compound & symmetry & theory & electron mean free path λ at 300 K (r2SCAN) [nm] \\
\hline
Hf$_{4}$AlC$_{2}$ & Cmcm, no. 63 & phonons alone in r2SCAN, at 300 K & 5.8 \\
TbGa$_{3}$ & P6$_{3}$/mmc, no. 194 & phonons alone in r2SCAN, at 300 K & 10.5 \\